Computed values

Co$_{2}$Te$_{3}$S$_{15}$ [#146]; GGA-PBE; net moment: 0.00 μB per formula unit
Ag2Hg2SiSe2S3 [C2]; r²SCAN; net moment: 0.00 μB per formula unit
rubidium cerium mercury sulfide Rb$_{3}$Ce$_{2}$HgS$_{6}$ [#12]; r2SCAN+rVV10; total magnetic moment: 0.00 μB/formula unit
CsHTe·H2O [P1]; r²SCAN; magnetic moment: 0.00 μB/formula unit
potassium hafnium nitride K$_{6}$Hf$_{12}$N$_{17}$ [#10]; r²SCAN; magnetic moment per formula unit: 0.00 μB
CsLaRh4Ge4 [P4/mmm, #123]; r²SCAN; magnetic moment: 0.00 μB/formula unit
U2CoPtSn [Pmc21]; MS0 (remark: doubtful; another spin order may be lower); net moment per formula unit: 2.58 μB
nickel tantalum bromide NiTa$_{2}$Br$_{12}$ [#2]; PBEsol+SOC (remark: another spin order may be lower); magnetic moment: 2.00 μB per formula unit
cobalt nickel boride Co$_{5}$Ni$_{7}$B$_{4}$ [#1]; HSE (remark: another spin order may be lower); magnetic moment per formula unit: 13.00 μB
OsSbTe [#14]; r2SCAN+rVV10; total magnetic moment: 0.00 μB per formula unit
LuSb2O4Cl [R-3m]; r²SCAN; magnetic moment: 0.00 μB/formula unit
rock-salt CeN; GGA-PBE; net moment per formula unit: 0.3 μB
spinel Ti$_{2}$LiO$_{4}$ [#227]; revPBE; total magnetic moment per formula unit: 0.00 μB
barium cadmium arsenide BaCdAs$_{2}$ [#44]; HSEsol; net magnetic moment: 0.00 μB/formula unit
orthorhombic Fe$_{3}$B [#62]; r²SCAN; net moment: 7.2 μB/formula unit
scandium indium selenide ScInSe$_{3}$ [#22]; r2SCAN+rVV10; net magnetic moment: 0.00 μB/formula unit